Simulation summary

Task: estimate the DFT (PBEsol) result for Co6Ge2B (space group Amm2, no. 38).
Answer: a-axis resistivity at 300 K 84 μΩ·cm, b-axis resistivity at 300 K 370 μΩ·cm and electrical resistivity along the c axis at 300 K 370 μΩ·cm

Q: What does HSE12s give for Cd4ZnSeTe4 (space group R3m)?
A: The computed minimum direct band gap is 1.328 eV.

Task: estimate the r2SCAN+U result for LiNiPO4 (space group Cmcm, no. 63).
Answer: formation energy per atom -2.3 eV/atom

Task: estimate the r2SCAN meta-GGA result for NaBrF4 (space group I4/mcm).
Answer: effective mass of holes in the a–b plane 22 m₀ and effective hole mass along the crystallographic c axis 16 m₀

Task: estimate the r2SCAN meta-GGA result for HfTiSiSe2 (space group P4/nmm, no. 129) (remark: the magnetic order is undecided).
Answer: magnetic moment 0.0 μ_B/atom

Task: estimate the DFT (PBEsol) result for NaBi2 (space group Fd-3m) (remark: doubtful).
Answer: formation energy per atom -0.2 eV/atom

Q: What does PET-OMat-S+D3(BJ) (machine-learned potential) give for OsO4 (space group I-42m, no. 121) (remark: without LO-TO splitting)?
A: The ω_max(Γ) is 997 1/cm.

Task: estimate the HSE06 hybrid DFT result for MgHgS2 (space group Pmc21).
Answer: electronic part of the relative permittivity (εel) 5.18, refr. index 2.28, optical birefringence 0.052, sub-gap reflectivity R 0.152 and αe 13.5 Å³ per formula unit

Task: estimate the PET-MAD-S 1.6 (machine-learned potential) result for Ge4Sn2S4TeSe (space group Cm) (-1.5% biaxial strain in the (001) plane) (remark: doubtful: it relaxed to a cell whose proportions differ from the given one's by over 8%).
Answer: average volume per atom 24 Å^3/atom

Task: estimate the r2SCAN meta-GGA result for NaAl(SeO4)2 (space group C2/m, no. 12).
Answer: ΔE_hull 0.0 meV atom⁻¹, E_coh per atom 4.16 eV/atom and density 3.68 g/cm³

Task: estimate the r2SCAN meta-GGA result for SbO2F (space group Pnna, no. 52).
Answer: O quadrupolar coupling constant CQ (absolute value) 7.15 MHz, O NQR frequency ν_NQR (highest line) 1.94 MHz, electric field gradient Vzz at F 16.6 ×10²¹ V/m² and EFG asymmetry (F) 0.19

Task: estimate the r2SCAN meta-GGA result for Ti2Rh5GaB2 (space group P4/mbm, no. 127).
Answer: Ga quadrupolar coupling constant CQ (absolute value) 15.3 MHz, Ga NQR frequency ν_NQR (highest line) 7.66 MHz, electric field gradient Vzz at B -0.39 ×10²¹ V/m², EFG asymmetry (B) 0.54, B quadrupolar coupling constant CQ (absolute value) 0.379 MHz and B NQR frequency ν_NQR (highest line) 0.199 MHz

Task: estimate the r2SCAN meta-GGA result for BaNiF6 (space group R-3m, no. 166).
Answer: computed bandgap energy 2.2 eV

Q: What does r2SCAN meta-GGA give for V2WMo (space group Fm-3m, no. 225)?
A: The elastic shear modulus is 63 GPa and the modulus of elasticity is 175 GPa.

Q: What does r2SCAN meta-GGA give for Mn4Sb3 (space group C2/m, no. 12)?
A: The net spin magnetic moment including spin–orbit interaction is 3.85 μB per formula unit.

Q: What does HSE06 hybrid DFT give for the (001) surface plane of Zn2TeSe (space group I-42d, no. 122) (outermost layer half a plane of Zn, subsurface TeSe, from the bulk band edges)?
A: The surface ionization energy is 5.6 eV.

Q: What does r2SCAN meta-GGA give for La3FeAlS7 (space group P6_3, no. 173)?
A: The electric field gradient Vzz at La is 11.4 ×10²¹ V/m², the EFG asymmetry (La) is 0.78, the La quadrupolar coupling constant CQ (absolute value) is 56.9 MHz, the La NQR frequency ν_NQR (highest line) is 11.4 MHz, the electric field gradient Vzz at Fe is 15.4 ×10²¹ V/m² and the EFG asymmetry (Fe) is 0.10.

Task: estimate the r2SCAN meta-GGA result for ErFe4Al8 (space group I4/mmm, no. 139) (remark: 4f moments left out).
Answer: logarithmic volume derivative of the magnetic moment 1.54 and bulk modulus (K) 120 GPa

Q: What does r2SCAN meta-GGA give for Co2RuZnC (space group P4/mmm, no. 123)?
A: The formation energy per atom is 0.1 eV/atom.

Task: estimate the HISS result for C6H12N2O8 (space group P-1) (at 2 GPa).
Answer: computed minimum direct band gap 6.578 eV

Task: estimate the r2SCAN meta-GGA result for R-phase TiNi (space group P-3, no. 147).
Answer: ε2 at 3 eV excluding the intraband (Drude) term 22 and ε2 at 5 eV excluding the intraband (Drude) term 12

Q: What does r2SCAN+rVV10 give for InGaSe3 (space group Cc, no. 9)?
A: The ΔE_hull is 17 meV atom⁻¹, the E_coh per atom is 3.43 eV/atom and the density is 5.23 g/cm³.

Q: What does vdW-DF3-opt2 give for Pb2SiO4 (space group I4/mmm)?
A: The lowest optical phonon frequency at Γ (imaginary shown as negative) is -25.06 1/cm.

Task: estimate the r2SCAN meta-GGA result for SrLa4N5 (space group Immm, no. 71).
Answer: average Bader volume per Sr atom 17.7 Å^3, average Bader volume per La atom 20.0 Å^3 and average Bader volume per N atom 17.6 Å^3

Task: estimate the r2SCAN+rVV10 result for Na3CePr2S6 (space group C2/m, no. 12).
Answer: closest Ce–S contact distance 2.86 angstrom, closest Pr–S contact distance 2.87 angstrom and closest Na–S contact distance 2.94 angstrom

Task: estimate the mBEEF result for Nb2CoAl3 (space group Cmmm, no. 65).
Answer: magnetic moment 0.3 μ_B/atom

Task: estimate the r2SCAN meta-GGA result for the (211) surface plane of Fe7Co (space group Im-3m, no. 229) (outermost layer Fe3Co, subsurface 4 Fe and, on the other side, outermost layer 4 Fe, subsurface Fe3Co).
Answer: mean surface energy γ 2.66 J m-2 and mean direction-averaged surface stress (tensile positive) 2.5 N/m

Task: estimate the HSE06 hybrid DFT result for trirutile ZnTa2O6.
Answer: computed direct band gap 4.51 eV, computed band-gap energy (incl. SOC) 4.52 eV and computed minimum vertical band gap in the presence of SOC 4.52 eV
Experimentally, ZnTa2O6 (Pbcn) has a band gap of 4.36 eV.

Task: estimate the r2SCAN meta-GGA result for ScCoNiIn (space group F-43m).
Answer: stiffness matrix element C11 192 GPa, stiffness matrix element C12 87.6 GPa and stiffness matrix element C44 91.5 GPa

Q: What does r2SCAN meta-GGA give for LaPd2Cu (space group R-3m, no. 166)?
A: The ε2 at 3 eV excluding the intraband (Drude) term is 11 and the ε2 at 5 eV excluding the intraband (Drude) term is 6.2.

Q: What does r2SCAN meta-GGA give for Ru2GaP (space group P4/mmm, no. 123) (remark: metallic, and in good metals electrons carry most of the heat)?
A: The electronic heat conductivity λe at 300 K by the Wiedemann–Franz–Lorenz law is 100 W/m·K, the Pugh's ductility index (B/G) is 2.72, the longitudinal speed of sound is 6.11 km s⁻¹, the transverse sound velocity is 3.03 km s⁻¹, the average speed of sound is 3.40 km s⁻¹, the Debye characteristic temperature is 432 K and the theoretical minimum κL is 1.2 W/m·K.

Q: What does HSE06 hybrid DFT give for B vacancy in RbZn4(BO3)3 (space group P2/c) (site 2f at 0.5 0.65 0.25) (remark: further charges may be stable)?
A: The (+2/+1) double donor level above the valence band is 0.54 eV, the (+2/+1) double donor level below the conduction band is 4.23 eV, the (+1/−1) transition level above the valence band is 1.97 eV, the (+1/−1) transition level below the conduction band is 2.79 eV, the (−1/−3) transition level above the valence band is 3.04 eV and the (−1/−3) transition level below the conduction band is 1.72 eV.